Calculated properties

At the DFT-r2SCAN level, SrCa2SnTe4 [Fmm2, #42] shows an atomic volume of 34 Å³ per atom.
According to DFT-HSE06, TaNbW8Mo2 [Cm, #8] has a theoretical energy gap of 0.0 eV.
At the DFT-PBEsol level, ZrPd3Ge2Si2 [Pm, #6] shows a bulk elastic modulus of 137 GPa.
At the DFT-r2SCAN level, Be_i migration in InP (q=+2) shows a migration energy Em for 3D transport of 1.05 eV.
According to DFT-r2SCAN, LaAg2In [P63/mmc, #194] has a theoretical energy gap of 0.0 eV.
At the DFT-PBEsol level, Ge5C [P3m1, #156] (remark: without LO-TO splitting) shows a highest Γ-point phonon frequency of 621 1/cm.
At the DFT-r2SCAN level, Pd3Zn [I4/mmm, #139] shows an atomic volume of 15 Å³ per atom.
At the DFT-r2SCAN level, the (001) facet of Sr2AgZn [Amm2, #38] shows a surface energy σ of 0.4 J m-2.